With DFT (r2SCAN), we obtain for Ti4O3N(210) (Pm-3m) (terminated by half a plane of Ti2O2 over Ti2ON) a mean tensile surface stress averaged over directions of 3.2 N/m.
Calculations on GePoO4 (I41/amd) with DFT (r2SCAN) yield an energy above hull of 36 meV/atom, a cohesive energy of 4.32 eV/atom, a density of 7.19 g/cm³ and a formation energy with spin-orbit coupling of -1.293 eV/atom.
With DFT (r2SCAN), we obtain for LaYCu2As4 (P4mm) a mean interband ε2 from 800 to 2500 nm of 14.
Calculations on CuCoTeO6 (Pc) with r²SCAN+U yield a nearest neighbours (Co–O) of 1.90 Å, a nearest neighbours (Te–O) of 1.92 Å and a nearest neighbours (Cu–O) of 1.95 Å.
With r²SCAN+U, we obtain for CrTiO3 (P1) an elastic constant (C44) of 111 GPa, an elastic constant (C55) of 113 GPa, an elastic constant (C66) of 87.9 GPa, an elastic constant (C14) of -14.4 GPa, an elastic constant (C15) of -6.1 GPa and an elastic constant (C16) of 1.1 GPa.
With r²SCAN+U, we obtain for TlCuGaF6 (C2) an energy above hull of 26 meV/atom, a density of 5.18 g/cm³ and a formation energy with spin-orbit coupling of -2.343 eV/atom.
With r²SCAN+rVV10, we obtain for ScTi4Te8 (R-3m) a calculated band gap of 0.0 eV.
Calculations on Ca3MgN2 (C2/m) with r²SCAN+rVV10 yield a reflectance (450 nm) of 26 %, a reflectance (550 nm) of 22 %, a reflectance (633 nm) of 17 % and a reflectance (650 nm) of 17 %.
Calculations on a MgAl2S4/MoS2 van der Waals heterostructure with r²SCAN+rVV10 yield a binding energy of 14.7 meV/Å², a spacing of 3.38 Å and an interface dipole of -0.116 eV.
Calculations on NbRe4 (I4/mmm) with SevenNet-0 (machine-learned potential) yield an elastic constant C11 of 296.8 GPa, an elastic constant C12 of 300.8 GPa, an elastic constant C13 of 297.5 GPa, an elastic constant C33 of 311.0 GPa and an elastic constant C44 of 32.55 GPa.
With r²SCAN+rVV10, we obtain for Tl3Y2BiS6 (C2/m) a hole mass (at 3° from the normal to the ab plane) of 0.29 m_e, a hole mass (at 3° from a) of 0.62 m_e and a hole mass (along b) of 0.64 m_e.
Calculations on Y2Ir2Ge (C2/c) with the RPA on formation and cohesion (on r²SCAN's orbitals) yield a cohesive energy by the RPA of 6.32 eV per atom and a formation energy by the RPA of -0.94 eV per atom.
Calculations on a substitutional In impurity at the Te site in KTeOF3 (P21) (12.5% In) with hybrid DFT (HSE06) (remark: doubtful) yield a calculated widest gap near the Fermi level of 3.476 eV.
With r²SCAN+rVV10, we obtain for K4OIBr (I4mm) an energy above hull of 8 meV/atom, a cohesive energy of 2.94 eV/atom, a density of 2.81 g/cm³ and a formation energy with spin-orbit coupling of -1.582 eV/atom.
With band alignment in G0W0 (on r²SCAN's bands), we obtain for Cs2(SH)I(001) (P21/m) (remark: about 0.5 eV less on a face of like energy) a surface ionisation energy by G0W0 at the most stable face of 6.77 eV and a surface electron affinity by G0W0 of 0.81 eV.
Calculations on TiPtSi2 (Pmmm) (-1% uniaxial strain along [010]) with LAK yield a density of states within about 0.2 eV of the Fermi level of 0.526 states/eV per atom, a mean Fermi velocity of 5.038 10⁵ m/s, an energy relative to the unstrained cell of 0.138 meV/atom and a uniaxial stress, positive in tension of -0.326 GPa.
Calculations on Ta5Ga2Sn (Fmmm) with DFT (r2SCAN) yield a states at the Fermi level per eV per atom of its element (Ta 5d) of 0.84, a states at the Fermi level per eV per atom of its element (Ga 4s) of 0.014, a states at the Fermi level per eV per atom of its element (Ga 4p) of 0.14, a states at the Fermi level per eV per atom of its element (Sn 5s) of 0.023 and a states at the Fermi level per eV per atom of its element (Sn 5p) of 0.11.
Calculations on Ti3Al2C2 (R-3m) with DFT (r2SCAN) yield a density of 3.92 g/cm³, an energy above competing phases of 70 meV/atom, a cohesive energy of 5.92 eV/atom and a states at Fermi level of 0.40 per eV per atom.
With PET-OMat-S (machine-learned potential), we obtain for MgZrNi2 (P42/mmc) a bulk modulus of 97 GPa.
With r²SCAN+U+rVV10, we obtain for Fr2KCrCl6 (Fm-3m) an energy above hull of 0.0 meV/atom, a density of 4.15 g/cm³ and a formation energy with spin-orbit coupling of -1.983 eV/atom.
Calculations on NaHf2VF11 (C2/m) with r²SCAN+U yield a gap slope with pressure of -52.0 meV/GPa, a calculated gap slope with log volume of 3.89 eV, a calculated least direct gap slope with log volume of 3.84 eV, a log moment slope with log volume of 0.04 and a hydrostatic bulk modulus of 74.9 GPa.
Calculations on Ba3Au2Sb2 (C2/m) with r²SCAN+rVV10 yield an interband ε2 (3 eV) of 10 and an interband ε2 (5 eV) of 7.2.
With DFT (r2SCAN), we obtain for NbCd3 (Pm-3m) a density of states within about 0.2 eV of the Fermi level of 0.418 states/eV per atom, a mean Fermi velocity of 4.882 10⁵ m/s, a shear modulus (Hill average) of 52.36 GPa, a Young's modulus (Hill average) of 134.7 GPa, an elastic constant C11 of 153.5 GPa and an elastic constant C12 of 81.06 GPa.
With r²SCAN+U, we obtain for Sr3MnSb2O9 (P-3m1) a largest spin moment within a sphere of 4.11 μB.